First-principles data

- La2MgMnO6 in R-3, No. 148: r2SCAN+U vibrational entropy S_vib at T = 50 K 14 J/(mol K), vibrational entropy S_vib at T = 100 K 51 J/(mol K), vibrational entropy S_vib at T = 200 K 132 J/(mol K), vibrational entropy S_vib at T = 298 K 202 J/(mol K), vibrational entropy S_vib at T = 600 K 353 J/(mol K), vibrational entropy S_vib at T = 1000 K 475 J/(mol K)
- La2InSbO7 in Imma, No. 74: DFT-r2SCAN vibrational entropy S_vib at T = 50 K 16 J/(mol K), vibrational entropy S_vib at T = 100 K 62 J/(mol K), vibrational entropy S_vib at T = 200 K 157 J/(mol K), vibrational entropy S_vib at T = 298 K 238 J/(mol K), vibrational entropy S_vib at T = 600 K 407 J/(mol K), vibrational entropy S_vib at T = 1000 K 541 J/(mol K)
- NaGeSbO5 in C2/c: DFT-r2SCAN vibrational entropy S_vib at T = 50 K 9.6 J/(mol K), vibrational entropy S_vib at T = 100 K 36.8 J/(mol K), vibrational entropy S_vib at T = 200 K 99.2 J/(mol K), vibrational entropy S_vib at T = 298 K 152.0 J/(mol K), vibrational entropy S_vib at T = 600 K 268.0 J/(mol K), vibrational entropy S_vib at T = 1000 K 364.0 J/(mol K)
- Mg2GaO2(BO3) in Pbam, No. 55: DFT-r2SCAN vibrational entropy S_vib at T = 50 K 2.7 J/(mol K), vibrational entropy S_vib at T = 100 K 17.1 J/(mol K), vibrational entropy S_vib at T = 200 K 68.4 J/(mol K), vibrational entropy S_vib at T = 298 K 119.7 J/(mol K), vibrational entropy S_vib at T = 600 K 242.1 J/(mol K), vibrational entropy S_vib at T = 1000 K 347.4 J/(mol K)
- Na2Zn2O3 in P4_32_12, No. 96: DFT-r2SCAN vibrational entropy S_vib at T = 50 K 11.2 J/(mol K), vibrational entropy S_vib at T = 100 K 45.5 J/(mol K), vibrational entropy S_vib at T = 200 K 114.8 J/(mol K), vibrational entropy S_vib at T = 298 K 170.1 J/(mol K), vibrational entropy S_vib at T = 600 K 280.7 J/(mol K), vibrational entropy S_vib at T = 1000 K 367.5 J/(mol K)
- CsTmZnSe3 in Cmcm, No. 63: r2SCAN+rVV10 vibrational entropy S_vib at T = 50 K 42.6 J/(mol K), vibrational entropy S_vib at T = 100 K 106.2 J/(mol K), vibrational entropy S_vib at T = 200 K 195.6 J/(mol K), vibrational entropy S_vib at T = 298 K 252.0 J/(mol K), vibrational entropy S_vib at T = 600 K 354.6 J/(mol K), vibrational entropy S_vib at T = 1000 K 430.8 J/(mol K)
- K2Sc2SnS6 in C2/m, No. 12: r2SCAN+rVV10 vibrational entropy S_vib at T = 50 K 29 J/(mol K), vibrational entropy S_vib at T = 100 K 99 J/(mol K), vibrational entropy S_vib at T = 200 K 232 J/(mol K), vibrational entropy S_vib at T = 298 K 328 J/(mol K), vibrational entropy S_vib at T = 600 K 512 J/(mol K), vibrational entropy S_vib at T = 1000 K 649 J/(mol K)
- Sc2Co21B6 in Fm-3m: DFT-r2SCAN vibrational entropy S_vib at T = 50 K 29 J/(mol K), vibrational entropy S_vib at T = 100 K 157 J/(mol K), vibrational entropy S_vib at T = 200 K 450 J/(mol K), vibrational entropy S_vib at T = 298 K 679 J/(mol K), vibrational entropy S_vib at T = 600 K 1143 J/(mol K), vibrational entropy S_vib at T = 1000 K 1502 J/(mol K)